First-principles data

Mn1 Pt6 Sc1 [P4/mmm] | PBEsol | electron-phonon mass enhancement parameter λ of minority-spin carriers 0.31 | spin-resolved λtr for the minority channel 0.32
C2 Hf1 Zr1 [P4/mmm] | r²SCAN | Eliashberg coupling constant λ 0.19 | percentage of the electron-phonon coupling constant λ from the three lowest branches 20 % | superconducting transition temperature 0.00 K | superconducting critical temperature Tc (anisotropic calculation) 0.00 K | electronic specific heat coefficient γ including electron-phonon enhancement 1.3 mJ/(K² mol of formula units) | total DOS at the Fermi level (both spins) 0.12 per eV per atom